DFT results

La3InSn3 in C2/m; DFT (r2SCAN); worst-axis ρ_0λ 50.3 ×10⁻¹⁶ Ω m²
Nb5Ga4 in P63/mcm; DFT (r2SCAN); worst-axis ρ_0λ 28.4 ×10⁻¹⁶ Ω m²
CaCu2Si2 in I4/mmm; DFT (r2SCAN); worst-axis ρ_0λ 13.9 ×10⁻¹⁶ Ω m²
Ba3Cu4Si4 in C2/m; DFT (r2SCAN); worst-axis ρ_0λ 30.0 ×10⁻¹⁶ Ω m²
Ba3YIn4 in P4/mmm; DFT (r2SCAN); worst-axis ρ_0λ 38.7 ×10⁻¹⁶ Ω m²
Sc5Pd6Al in Immm; DFT (r2SCAN); worst-axis ρ_0λ 14.4 ×10⁻¹⁶ Ω m²
Mg2Pd2In in Fdd2; DFT (r2SCAN); worst-axis ρ_0λ 19.5 ×10⁻¹⁶ Ω m²
Ni2PdPt2 in C2/m; DFT (r2SCAN); worst-axis ρ_0λ 10.4 ×10⁻¹⁶ Ω m²; transport spin polarization P_t 17 %